Simulation summary

## Zn2Ge2As3P (C2)
r²SCAN results
occupied As 4s band center relative to the valence band maximum: -11.04 eV
4p orbital population per As atom (occupied states): 3.9
occupied As 4p band center relative to the valence band maximum: -3.07 eV
3p orbital population per P atom (occupied states): 4.0
occupied P 3p band center relative to the valence band maximum: -3.44 eV

## rhombohedral I4InRb (No. 161)
r2SCAN+rVV10 results
occupied I 5p band center relative to the valence band maximum: -1.12 eV